Computed values

Compound & Space group & Method & Specific heat at 300 K [J/(g K)] \\
\hline
tetragonal BaAu$_2$O$_4$ & I4$_1$/a & r²SCAN & 0.237 \\
cubic ordered In$_{0.75}$Al$_{0.25}$As & P-43m & r2SCAN+rVV10 & 0.279 \\
Mg2Mn(PO4)2 & P21/c & r2SCAN+U & 0.735 \\
CaAl2O(BO3)2 & R-3c & r²SCAN & 0.806 \\